Computed values

Formula & Space group & Case & Theory & Remark & Result & observed \\
\hline
cadmium(II) oxide & P3m1, trigonal & electron carriers & r2SCAN+SOC & The undoped crystal's own electrons and holes change the coefficient by 10 μV/K or more up to 10¹⁸ per cm³ at 300 K, up to 10¹⁸ at 600 K and up to 10¹⁹ at 900 K, and the second set's often at heavier doping and lower temperature too. Those values hang on the gap, and on giving electrons and holes the same relaxation time. r2SCAN usually makes a gap too narrow & Seebeck coefficient at 300 K and a carrier concentration of 1e+18 cm⁻³ -132 μV/K; Seebeck coefficient at 300 K and a carrier concentration of 1e+19 cm⁻³ -58 μV/K & - \\
VNbMo6 & P4/mmm & - & DFT (r2SCAN) & - & DOS near E$_F$ (about ±0.2 eV) 0.484 states/eV per atom & - \\
CaAgF$_4$ & I4/mcm, tetragonal & - & r2SCAN and HSE06 & - & electronic dielectric constant 2.61; ionic permittivity 4.32; refractive index (RI) 1.62; optical anisotropy Δn 0.078; R (below E$_g$) 0.056; electronic contribution to the polarizability 6.85 Å³ per formula unit & - \\
ZnSe/ZnSTe (31.25% Te), coherently strained to (001)-oriented GaAs & - & - & HSE06+SOC & - & theoretical band gap of ZnSe 2.318 eV & - \\
Ti$_3$Nb$_2$Mo & P2$_1$/m, monoclinic & - & DFT (r2SCAN) & - & volume 17 Å³/atom & - \\
TaPd$_4$Zn$_5$ & P4/mmm, tetragonal & - & DFT (r2SCAN) & - & σ$_{abs}$/V for a small spherical nanoparticle in water at λ = 400–700 nm 22 μm²/μm³; σ$_{abs}$/V for a small spherical nanoparticle in water at λ = 700–1350 nm 4.2 μm²/μm³ & - \\
KZnGaF$_6$ & Imma, orthorhombic & - & DFT (r2SCAN) & - & theoretical density 3.60 g/cm3 & - \\
Sc$_4$Zn & I4/mmm, tetragonal & - & DFT (r2SCAN) & - & ρλ along the worst axis 23.0 ×10⁻¹⁶ Ω m²; degree of transport spin polarisation 15 % & - \\
BaIrIn$_2$ & Cmcm, orthorhombic & - & DFT (r2SCAN) & metallic, and in good metals electrons carry most of the heat & carrier thermal conductivity at 300 K according to the Wiedemann–Franz law 20 W/(m K); Pugh's ratio B/G 1.97; longitudinal wave speed c$_L$ 3.13 km/s; transverse wave speed c$_T$ 1.72 km/s; mean acoustic wave velocity 1.92 km/s; characteristic Debye temperature Θ 192 K; glass limit of κ$_{lat}$ 0.41 W/(m K) & - \\
La0.5Y0.5Ga0.75Lu0.25O3/BiScO3 on La0.5Y0.5Ga0.75Lu0.25O3(001) & - & - & a dielectric-dependent hybrid+SOC & - & E$_v$(La$_{0.5}$Y$_{0.5}$Ga$_{0.75}$Lu$_{0.25}$O$_3$) - E$_v$(BiScO$_3$) -0.933 eV; theoretical band gap of La$_{0.5}$Y$_{0.5}$Ga$_{0.75}$Lu$_{0.25}$O$_3$ 6.049 eV; theoretical band gap of BiScO$_3$ 3.626 eV & - \\
CaLaON & P4/mmm & - & HSE06+SOC & - & electrical conductivity per relaxation time σ/τ of the undoped material at 600 K 0.00068 ×10¹⁸ per Ω m s; electrical conductivity per relaxation time σ/τ of the undoped material at 900 K 0.024 ×10¹⁸ per Ω m s & - \\
Hf$_3$Al & P6$_3$/mmc, hexagonal & - & DFT (r2SCAN) & - & DOS at E$_F$ 0.53 per eV per atom & - \\
Cm$_2$B$_4$O$_9$ & P$\bar{1}$, triclinic & - & DFT (r2SCAN) & - & largest spin magnetic moment in an atom-centered sphere 6.45 μ_B & - \\
Ca$_2$Ni$_3$RhAs$_4$ & P$\bar{4}$m2, tetragonal & - & DFT (r2SCAN) & - & avg. Bader vol. (Ca) 13.0 Å^3; avg. Bader vol. (Ni) 13.7 Å^3; avg. Bader vol. (Rh) 19.0 Å^3; avg. Bader vol. (As) 19.9 Å^3 & - \\
ZnBe$_3$Se$_4$ & P$\bar{4}$3m, cubic & substitutional thallium on the zinc site & r2SCAN, against HSE06's band edges & - & donor ionization energy 1.22 eV; acceptor charge transition level referenced to the VBM 2.84 eV; ionization energy of the deepest defect level, measured from the nearer band edge 1.22 eV & - \\
chalcopyrite CuGaS2 & I-42d & - & DFT (r2SCAN) & doubtful: the result may have an error that comes from the set-up or the analysis & orientation-averaged linear thermal expansion coefficient α$_L$(300 K) 8.461 ×10⁻⁶ K⁻¹ & linear thermal expansion coefficient 7.7 10⁻⁶/K \\
Pnnm NiSb2(010) on Cmcm BaCu4S3(010) & - & - & r2SCAN+rVV10 & this method failed a lab check: work of separation & W$_{sep}$ 0.580 J/m² & - \\
YBiO$_2$S & P3m1, trigonal & - & DFT (r2SCAN) & - & Pugh's ratio B/G 2.09; longitudinal wave speed c$_L$ 5.21 km/s; transverse wave speed c$_T$ 2.82 km/s; mean acoustic wave velocity 3.14 km/s; characteristic Debye temperature Θ 361 K; glass limit of κ$_{lat}$ 0.90 W/(m K) & - \\
ordered ZnSiAs$_{1.5}$P$_{0.5}$ & C2, monoclinic & temp. 300 K & DFT (r2SCAN) & - & frequency ω at which the normalized cumulative κ$_L$ of 100 nm grains reaches 50% 69 cm⁻¹; frequency ω at which the normalized cumulative κ$_L$ of 100 nm grains reaches 90% 160 cm⁻¹ & - \\
Zr$_3$Bi$_2$Sb & Cmcm, orthorhombic & - & DFT (PBEsol) & - & lowest optical phonon frequency at Γ (imaginary shown as negative) 40.66 cm⁻¹ & - \\
LiBa2BiO & P4/mmm & - & r2SCAN+rVV10 & - & shear modulus of elasticity 29 GPa; Young's modulus E 71 GPa & - \\
BaCO3 & C2/c & - & DFT (r2SCAN) & - & root-mean-square displacement of oxygen atoms along a at 298 K 0.158 angstrom; b-axis RMS displacement of O at 298 K 0.133 angstrom; u$_{rms}$ of O along c at 298 K 0.155 angstrom & - \\
SrHf(AsO$_4$)$_2$ & P$\bar{3}$, trigonal & - & DFT (r2SCAN) & - & zz component of the Sr electric-field-gradient tensor in its principal axis system -5.72 ×10²¹ V/m²; EFG asymmetry parameter η at the Sr site 0.00; Sr NQCC (absolute value) 42.2 MHz; position of the highest-frequency peak in the strontium NQR spectrum 7.03 MHz; zz component of the Hf electric-field-gradient tensor in its principal axis system -12.6 ×10²¹ V/m²; EFG asymmetry parameter η at the Hf site 0.00 & - \\
V$_2$CrRh$_5$ & Cm, monoclinic & - & DFT (r2SCAN) & doubtful & theoretical density 10.28 g/cm3; mean nearest-neighbour distance 2.606 angstrom; cell length a 12.66 angstrom; b 5.403 angstrom; unit-cell edge length c 8.595 angstrom; β angle of the conventional unit cell 132.7 degrees & - \\